Simulation summary

Calculations on Ti3Ir2Ga3 [P-62m, no. 189] with HSE06 hybrid DFT yield an elastic stiffness coefficient c33 of 316.7 GPa, an elastic stiffness coefficient c44 of 101.6 GPa, a polycrystalline Poisson's ratio ν (Hill average) of 0.291, a vL (polycrystal) of 5.320 km s⁻¹, a S-wave velocity of the polycrystalline material of 2.890 km s⁻¹ and a Debye temperature (elastic) of 383.7 K.

Calculations on SrFeCoP2 [I-4m2] with HSE06 hybrid DFT yield an elastic stiffness coefficient c33 of 120.8 GPa, an elastic stiffness coefficient c44 of 52.61 GPa, a polycrystalline Poisson's ratio ν (Hill average) of 0.222, a vL (polycrystal) of 6.016 km s⁻¹, a S-wave velocity of the polycrystalline material of 3.597 km s⁻¹ and a Debye temperature (elastic) of 470.1 K.